We ran PET-OMat-S (machine-learned potential) on L10 NiFe and found that its unit cell volume (Z = 1) is 22.39 Å³.

When orthorhombic GeCSn₆ in Cmm2, orthorhombic is calculated with PET-MAD-S 1.6 (machine-learned potential), the unit cell volume (16 atoms) is 477.4 Å³.

We ran LDA on cubic perovskite PbTiO₃ and found that its unit cell volume is 58.59 Å³, its number of atoms in the cell is 5 and its volume per atom is 11.72 Å³.

When monoclinic Zn₁₆O₁₅Se in Cm, monoclinic is calculated with B3LYP, the unit cell volume (64 atoms) is 819.2 Å³.

We ran r²SCAN+rVV10 on tetragonal Al₂SiS in I4̄2d, tetragonal and found that its unit cell volume is 344.2 Å³, its number of atoms in the cell is 16 and its volume per atom is 21.51 Å³.

When monoclinic AgZnInTe₃ in Cm, monoclinic is calculated with r²SCAN, the unit cell volume is 386.0 Å³, the number of atoms in the cell is 12 and the volume per atom is 32.17 Å³.

When MoCo3Si4 in R3 is calculated with PBEsol, the unit cell volume (hexagonal axes, 24 atoms) is 281.0 Å³.

When orthorhombic BeAsP in Pna2₁, orthorhombic is calculated with PET-OMAD-S (machine-learned potential), the unit cell volume (Z = 4) is 212.9 Å³.

When monoclinic Li₂Cr(CO₃)(PO₄) in P2₁, monoclinic is calculated with r²SCAN+U, the unit cell volume is 256.8 Å³ and the number of atoms in the cell is 24.

When Y4Be4(BO4)[B3O8(OH)2](OH)6 in P1 is calculated with r²SCAN+rVV10, the unit cell volume (Z = 1) is 325.2 Å³.

When rhombohedral NaAgF₆ in R3̄, rhombohedral is calculated with PET-MAD-S 1.6 (machine-learned potential), the unit cell volume (hexagonal axes) is 332.8 Å³ and the number of formula units Z is 3.

When GeGa2O4 in Ama2 is calculated with MACE-MPA-0 (machine-learned potential), the unit cell volume is 433.0 Å³ and the number of formula units Z is 4.

We ran optPBE-vdW on orthorhombic PtRh₃Al in Imm2, orthorhombic and found that its unit cell volume is 144.9 Å³ and its number of formula units Z is 2.

We ran r²SCAN+U+rVV10 on tetragonal TlMnHI₂ in P4/mmm, tetragonal and found that its unit cell volume is 136.5 Å³, its number of atoms in the cell is 5 and its volume per atom is 27.31 Å³.

We ran PBEsol on orthorhombic Sc₂Al₆AsP₃ in Amm2, orthorhombic (remark: doubtful: it relaxed to a cell whose proportions differ from the given one's by over 8%) and found that its unit cell volume is 414.0 Å³ and its number of formula units Z is 2.

When Nb2Te3Se3 in Pm is calculated with rev-vdW-DF2, the unit cell volume is 194.4 Å³, the number of formula units Z is 1 and the volume per atom is 24.30 Å³.